Calculated properties

We ran r2SCAN meta-GGA on Zn<sub>2</sub>Ta (Fd-3m) and found that its interband ε2 (3 eV) is 15 and its interband ε2 (5 eV) is 9.5.

We ran r2SCAN+rVV10 on Pd<sub>2</sub>N<sub>2</sub>F<sub>3</sub> (C2/m) and found that its volume is 15.1 Å³ per atom.

When Zr<sub>3</sub>NpN<sub>6</sub> (R-3) is calculated with r2SCAN meta-GGA, the elastic constant (C11) is 341 GPa, the elastic constant (C12) is 137 GPa, the elastic constant (C13) is 159 GPa, the elastic constant (C33) is 307 GPa, the elastic constant (C44) is 78.4 GPa and the elastic constant (C14) is -5.6 GPa.

When Nb<sub>10</sub>Ba<sub>9</sub>O<sub>30</sub> (P-1) is calculated with r2SCAN meta-GGA, the plasma frequency is 3.62 eV, the rms Fermi velocity is 5.48 ×10⁵ m/s, the resistivity times mean free path is 21.3 ×10⁻¹⁶ Ω m², the lowest plasma frequency is 3.49 eV, the highest plasma frequency is 3.69 eV and the resistivity times mean free path along best axis is 20.7 ×10⁻¹⁶ Ω m².

We ran r2SCAN shifted to the HSE06 gap on HfMgTeO<sub>6</sub> (P-31c) and found that its refractive index at long wavelengths is 1.90, its electronic permittivity is 3.60, its refractive index at 589 nm is 1.93, its birefringence at long wavelengths is 0.122, its birefringence at 589 nm is 0.130 and its Abbe number is 43.

When MgHfAuIn (P4mm) is calculated with r2SCAN meta-GGA, the states at Fermi level with spin-orbit coupling is 0.47 per eV per atom.

When URb<sub>3</sub>I<sub>2</sub>Cl<sub>6</sub> (C2/m) is calculated with r2SCAN+U, the electrons per atom (filled shells, Rb 4p) is 6.0, the band centre from the valence band top (filled shells, Rb 4p) is -10.04 eV, the electrons per atom (filled shells, U 6d) is 2.4, the electrons per atom (filled shells, U 5f) is 2.6, the band centre from the valence band top (filled shells, U 5f) is -2.28 eV and the electrons per atom (filled shells, I 5p) is 5.7.

We ran r2SCAN meta-GGA on Cs2K4Be2O5 (C2/m) and found that its nearest neighbours (Be–O) is 1.57 Å, its nearest neighbours (K–O) is 2.60 Å and its nearest neighbours (Cs–O) is 2.98 Å.

When MnTe<sub>8</sub>S<sub>7</sub>O<sub>32</sub> (P1) is calculated with r2SCAN meta-GGA (remark: the magnetic order is undecided), the largest atomic moment is 2.45 μB, the magnetisation is 0.05 T and the lead of parallel spins over the best other order is 0.0 meV per magnetic atom.

We ran r2SCAN+rVV10 on Ba<sub>2</sub>SbI (R-3m) and found that its mean Bader charge (Ba) is 1.35 e, its mean Bader charge (Sb) is -1.85 e and its mean Bader charge (I) is -0.84 e.

We ran HSE06 hybrid DFT on NbLu<sub>2</sub>LiO<sub>6</sub> (R3) and found that its lowest optical phonon at the zone centre (negative if imaginary) is 110.5 cm⁻¹.

When ordered BaZn<sub>2</sub>Sn<sub>0.5</sub>Si<sub>1.5</sub> (P-4m2) is calculated with r2SCAN meta-GGA, the interband ε2 (0.5 eV) is 42, the interband ε2 (0.75 eV) is 29, the interband ε2 (1 eV) is 14, the interband ε2 (1.25 eV) is 9.3, the interband ε2 (1.5 eV) is 9.9 and the interband ε2 (2 eV) is 19.

When Zr2IrPt (Pmc21) is calculated with r2SCAN meta-GGA, the elastic constant (C11) is 274 GPa, the elastic constant (C12) is 165 GPa, the elastic constant (C13) is 157 GPa, the elastic constant (C22) is 246 GPa, the elastic constant (C23) is 152 GPa and the elastic constant (C33) is 180 GPa.

When La<sub>3</sub>In in contact with Ga<sub>2</sub>AsSb (001) is calculated with r2SCAN meta-GGA, the interface energy is -2.11 J/m².

We ran HSE06 with spin–orbit coupling on hole carriers in PdZnTeO<sub>6</sub> (P-31c) and found that its Seebeck coefficient at 600 K (doping 1e+18 per cm³) is 829 μV/K, its Seebeck coefficient at 600 K (doping 1e+19 per cm³) is 631 μV/K, its Seebeck coefficient at 600 K (doping 1e+20 per cm³) is 432 μV/K and its Seebeck coefficient at 600 K (doping 1e+21 per cm³) is 233 μV/K.

When Si substituting for As in FeAs<sub>4</sub> (C222<sub>1</sub>) (site 8c at 0.22 0.48 0.7, in the growth that favours it most) is calculated with r2SCAN with HSE06 band edges, the formation energy with Fermi level at valence band top (charge 0) is 1.08 eV and the formation energy with Fermi level at valence band top (charge -1) is 1.10 eV.